First-principles data

crystal	symmetry	method	remark	energy of mixing ΔE_mix (reference states: TiCu₂ and TiAg₂, both in space group P6/mmm) [meV atom⁻¹]
hexagonal TiCuAg	P6₃/mmc, no. 194	LDA (VWN)	doubtful: it includes the strain energy of another functional's geometry	22.44